Simulation summary

- NaPbF<sub>3</sub> [R3c, No. 161]: r2SCAN net magnetic moment per formula unit 0.00 μB
- La<sub>6</sub>Pt<sub>4</sub>Bi [Cmcm, No. 63]: r2SCAN net magnetic moment 0.71 μB/formula unit
- Se2Cl2 [Pbcn]: r²SCAN+D4 total magnetic moment 0.00 μB per formula unit
- Hg2CuTi-type Mn<sub>2</sub>CoGe: LDA magnetic moment 3.0 μB/formula unit
- MnIn<sub>31</sub>O<sub>32</sub> [I4mm, No. 107]: r2SCAN (remark: the magnetic order is undecided) magnetic moment per formula unit 4.00 μB
- Zr<sub>3</sub>N<sub>2</sub> [Pnma, No. 62]: r2SCAN total magnetic moment 0.00 μB per formula unit
- Ba3Ir2O7 [I4/mmm]: r2SCAN total spin moment 0.00 μB per formula unit
- Ti<sub>2</sub>SeS<sub>2</sub> [Cmc2<sub>1</sub>, No. 36]: r²SCAN+rVV10 magnetic moment 0.00 μB/formula unit